Calculated properties

Compound	Symmetry	Theory	Remark	Result
orthorhombic HfNbSi8Ti4Zr2	Pmm2, No. 25	DFT-PBE	-	volume of the unit cell (16 atoms) 256.4 Å³
orthorhombic CuInSTe	I212121, No. 24	r2SCAN+rVV10	-	cell volume V 402.4 Å³; number of atoms in the cell 16
tetragonal As2HfSn2Zr	P4mm, No. 99	DFT-PBEsol	-	unit cell volume 125.9 Å³; number of formula units Z 1
cubic Ag4BrCl3	Pm-3m, No. 221	DFT-PBEsol	-	volume of the unit cell 167.0 Å³; number of formula units Z 1; volume per atom 20.88 Å³
orthorhombic AgCaGe	Pnma, No. 62	DFT (r2SCAN)	-	volume of the conventional unit cell (12 atoms) 258.2 Å³
trigonal PtSeTe	P-3m1, No. 164	rev-vdW-DF2	-	unit cell volume 137.1 Å³; number of formula units Z 2
monoclinic As4Ba3Pd4	C2/m, No. 12	DFT (r2SCAN)	-	volume of the unit cell (22 atoms) 520.5 Å³
orthorhombic CuO6Ta2	Cmmm, No. 65	DFT-PBEsol	-	volume of the conventional unit cell 409.0 Å³; number of atoms in the cell 36; volume per atom 11.36 Å³
CsCl-type AgI	-	vdW-DF	-	unit cell volume (Z = 1) 62.32 Å³
cubic OZn	F-43m, No. 216	HISS	-	cell volume (8 atoms) 93.54 Å³
orthorhombic AlGaSeTe2	Cmc21, No. 36	HSE06+D3(BJ)	-	conventional cell volume (20 atoms) 506.9 Å³
tetragonal HgK2Se4Sn	I-42m, No. 121	hybrid DFT (HSE06)	-	unit cell volume (Z = 2) 473.6 Å³
Zr2PdSb3	P-4m2	DFT (r2SCAN)	-	unit cell volume (6 atoms) 135.4 Å³
monoclinic AsS2Sc3	C2/m, No. 12	BEEF-vdW	-	unit cell volume 227.0 Å³; number of atoms in the cell 12
wurtzite CdS	-	PBE+D3(BJ)	-	unit cell volume 99.37 Å³; number of atoms in the cell 4
rhombohedral ordered AlP0.25As0.25Sb0.5	R3m, No. 160	MACE-MPA-0 (machine-learned potential)	-	unit cell volume (hexagonal axes) 612.4 Å³; number of atoms in the cell 24
orthorhombic Au2V	Cmcm, No. 63	PET-OMat (a learned potential that was trained on PBE), at its own relaxed structure and not DFT's	in space group I4/mmm	unit cell volume (12 atoms) 201.0 Å³; volume per atom 16.75 Å³
Ba2MnPuSe5	Cmc21	r2SCAN+rVV10	-	unit-cell volume (36 atoms) 1052 Å³
monoclinic Pd2Ta	C2/m, No. 12	mBEEF	-	unit cell volume 91.21 Å³; number of atoms in the cell 6
hexagonal ScBeCH	P63mc, No. 186	DFT (r2SCAN)	-	cell volume V (8 atoms) 71.44 Å³
orthorhombic AcO4Ta	Cmc21, No. 36	DFT-PBEsol	-	unit cell volume 336.0 Å³; number of atoms in the cell 24
CuAgAl10	C2/m	r2SCAN+rVV10	-	volume of the unit cell (24 atoms) 372.9 Å³
tetragonal BeK2O2	I4/mmm, No. 139	SCAN+rVV10	-	volume of the unit cell 177.0 Å³; number of atoms in the cell 10; volume per atom 17.70 Å³
CoPt5Zn4	P4/mmm	r2SCAN+rVV10	-	cell volume V 138.4 Å³; number of atoms in the cell 10
rhombohedral ordered Mg0.5Zn0.5S0.5Se0.5	R3m, No. 160	DFT-PBEsol	-	unit cell volume (hexagonal axes) 270.3 Å³; number of atoms in the cell 12; volume per atom 22.53 Å³
HfCoIr2Si4	Pm	DFT-PBE	-	unit cell volume 117.2 Å³; number of formula units Z 1; volume per atom 14.65 Å³
trigonal Ba7O48SnTa16	P-31m, No. 162	r2SCANh	-	cell volume 1110 Å³; number of formula units Z 1; volume per atom 15.41 Å³
monoclinic Cu5Mg3O8	Pm, No. 6	SevenNet-0 (machine-learned potential)	-	unit cell volume 190.0 Å³; number of formula units Z 1
Cr2GeS4	Ima2	DFT (r2SCAN)	-	cell volume 523.9 Å³; number of formula units Z 4
IrCu3	Pnma	DFT (r2SCAN)	-	volume of the conventional unit cell (Z = 4) 197.6 Å³
tetragonal Bi2BrLaO4	P4/mmm, No. 123	DFT (r2SCAN)	-	unit cell volume 148.5 Å³; number of formula units Z 1
trigonal GeSiTa	P3212, No. 153	PET-OMat-S (machine-learned potential)	-	unit cell volume (Z = 3) 140.1 Å³